orthorhombic EuNiO₃ perovskite was studied in HSE06, where its maximum absolute site-projected moment within Eu spheres equals 5.91 μ_B and its maximum absolute site-projected moment within Ni spheres equals 1.17 μ_B. InPo₂Y (#166) was studied in r²SCAN+rVV10, where its ΔHf equals -0.9 eV/atom. TaRhNiCu (I-4m2) was studied in PBEsol, where its orientation-averaged ρλ product equals 11.26 10⁻¹⁶ Ω m², its in-plane ρ0 × λ (⊥ c) equals 14.19 10⁻¹⁶ Ω m², its bulk resistivity × MFP, c direction equals 7.963 10⁻¹⁶ Ω m², its Poisson's ratio νH in the Hill approximation equals 0.333, its aggregate compressional wave velocity VP equals 5.315 km/s and its vt (polycrystal) equals 2.658 km/s. Pm-3m HoTl(110) on F-43m ZnS(110) was studied in r²SCAN+rVV10, where its d_min (film–substrate) equals 2.55 angstrom and its interface dipole barrier equals -0.972 eV. Within r²SCAN, BGaMg₂O₅ (#55) is found to have an elastic constant C11 of 359 GPa, an elastic constant C12 of 113 GPa, an elastic constant C13 of 76.0 GPa, an elastic constant C22 of 347 GPa, an elastic constant C23 of 82.5 GPa and an elastic constant C33 of 319 GPa. Within r²SCAN with HSE06 band edges, a vacancy on the strontium sublattice in Ca₄P₈Sr (#12) (in the growth limit that most favours this defect) is found to have a formation energy in the -2 charge state with the Fermi level at the valence band maximum of 4.01 eV. Tin incorporated on the manganese sublattice in manganese phosphorus trisulfide (MnPS₃) (#12) (1/6 substitution) was studied in rev-vdW-DF2, where its substitutional energy equals 0.8 eV. RbZnAlAs2 (Cmme) was studied in r²SCAN+rVV10, where its arsenic electric field gradient (Vzz) equals 4.50 ×10²¹ V/m², its asymmetry parameter of the electric field gradient at As equals 0.16, its unsigned quadrupole coupling constant (QCC) of As equals 33.8 MHz and its highest nuclear quadrupole resonance frequency of arsenic equals 17.0 MHz. Within r²SCAN, CN₂NbZr₂ (#107) is found to have a density of 7.327 g/cc, an average nearest-neighbor distance of 2.243 angstrom, a unit cell dimension a of 3.228 angstrom, a length of lattice vector c of 13.72 angstrom and an average distance from the Nb site to its 6 nearest neighbors of 2.275 angstrom. Silicon incorporated on the phosphorus sublattice in α-iron tetraphosphide (#14) (Wyckoff position 4e at (0.49, 0.22, 0.97)) was studied in r²SCAN with HSE06 band edges, where its zero-phonon energy for electron capture at a centre of charge 0 equals 1.26 eV, its structural relaxation energy after a defect of charge 0 captures an electron equals 0.42 eV, its mean phonon energy Eph for capture of an electron by the 0 charge state equals 38 meV, its Huang–Rhys factor (lower bound) for electron capture in the 0 charge state equals 11.0, its classical activation energy for non-radiative electron capture by a centre of charge 0 equals 0.43 eV and its emission peak energy for radiative electron capture in charge state 0 equals 0.84 eV. CdCl₅KRb₂ (#71) was studied in r²SCAN+rVV10, where its convex hull distance ΔE_hull equals 68 meV atom⁻¹, its E_coh per atom equals 3.14 eV/atom and its density equals 2.91 g/cc. Fe₂O₁₄P₄Ra (#2) was studied in r²SCAN+U, where its convex hull distance ΔE_hull equals 0.0 meV atom⁻¹, its density equals 3.92 g/cc and its E_form (SOC) equals -2.491 eV/atom. Within r²SCAN, BaAs (P-6m2) is found to have a polycrystalline shear modulus in the Voigt-Reuss-Hill approximation of 16.77 GPa, an isotropic Young's modulus in the Voigt–Reuss–Hill (VRH) scheme of 43.30 GPa, a single-crystal elastic constant C11 of 66.41 GPa, a single-crystal elastic constant C12 of 38.83 GPa and a single-crystal elastic constant C13 of 13.60 GPa. Within LDA, Hg₅S₄Te (#82) is found to have a ΔHf of -0.2 eV/atom. Within MACE-MPA-0 (machine-learned potential), ZnGaAlS2O2 (C2) (+1% biaxial strain in the (001) plane) is found to have a softest optical mode frequency at q = 0 (negative if unstable) of 82.15 cm⁻¹. BiC₂GeSc₄ (#187) was studied in r²SCAN, where its Drude plasma frequency equals 4.59 eV, its vF,rms equals 6.48 ×10⁵ m/s, its figure of merit ρ0λ equals 19.2 ×10⁻¹⁶ Ω m², its minimum unscreened plasma frequency equals 1.17 eV, its ωp,max equals 5.56 eV and its resistivity scaling figure of merit ρλ for the best axis equals 13.4 ×10⁻¹⁶ Ω m². Within r²SCAN, AlBeC₃ScSi (#186) is found to have a density of 3.31 g/cc, a decomposition energy (negative if stable) of 121 meV atom⁻¹ and an E_coh per atom of 5.91 eV/atom. Within r²SCAN+rVV10 shifted to the HSE06 gap, Br₆InU (#12) is found to have a long-wavelength refractive index of 2.34, an ε∞ of 5.45, a real refractive index (589 nm) of 1.59, a Δn (long-wavelength limit) of 0.533, a birefringence at a wavelength of 589 nm of 1.250 and a photon energy at which the direct absorption coefficient reaches 1 μm⁻¹ of 1.51 eV. CdMg₂S₃SeZn (#6) was studied in PBEsol, where its mean electronic dielectric constant ε∞ equals 5.311 and its mean long-wavelength refractive index equals 2.304. VMoO5 (Cm) was studied in r²SCAN+U, where its electron effective mass along [010] equals 1.1 m_e, its me* along c equals 4.2 m_e and its me* (⊥ bc) equals 21 m_e. Co₃Fe₄ (#12) was studied in r²SCAN, where its theoretical bandgap equals 0.0 eV. Within OFR2, C₆MoTa₂V₃ (#99) is found to have a density of states within about 0.4 eV of the Fermi energy of 0.497 states/eV per atom. Within LDA, germanium monosulfide (GeS) (#129) is found to have a median ħω of optical transitions of 2.106 eV. BiK₂Te₄Y (#10) was studied in v2-sregTM (remark: doubtful), where its electron effective mass equals 0.25 m_e. Ti4InC2Te (P-6m2) was studied in r²SCAN, where its tellurium electric field gradient (Vzz) equals 1.90 ×10²¹ V/m² and its asymmetry parameter of the electric field gradient at Te equals 0.00. CaInIrSn (#12) was studied in r²SCAN, where its average Bader volume of Ca equals 14.1 Å^3, its average Bader volume of Ir equals 27.3 Å^3, its average Bader volume of In equals 24.1 Å^3 and its average Bader volume of Sn equals 24.0 Å^3. Ga₂NiPd₅ (#55) was studied in r²SCAN, where its average volume per atom equals 14 Å^3/atom. Within BEEF-vdW, alpha-iron(III) oxide is found to have a Fe spin moment of 3.46 μ_B. Experimentally, it has an ordered moment of 5 μB (α, corundum, for Fe). Within r²SCAN, GeO₂₈S₈Sr₂ (#14) is found to have an average net Bader charge per Sr atom of 1.78 e, an average net Bader charge per Ge atom of 2.67 e, an average net Bader charge per S atom of 4.00 e and an average net Bader charge per O atom of -1.36 e. Ba₇H₁₂I₂ (#174) was studied in r²SCAN, where its in-plane (ab) electron effective mass equals 2.4 m_e and its me* along c equals 0.78 m_e. AgIn₅ (#123) was studied in r²SCAN, where its unscreened Drude plasma frequency ħω_p equals 9.42 eV, its minimum Drude plasma frequency over polarization directions equals 9.00 eV, its lowest volume plasmon energy Ep equals 10.91 eV, its −ε1/ε2 at 633 nm equals 2.5, its fraction of incident sunlight absorbed by an opaque specimen equals 10 % and its luminous transmittance T_lum for a 10 nm thin film equals 16 %. Within r²SCAN+rVV10, Zn3Ga2O6 (R3m) is found to have an electron effective mass of 0.22 m_e.